Calculated properties

compound	space group	theory	atomic volume [Å3/atom]
Ba3Au4Bi4	Immm	r2SCAN+rVV10	31.1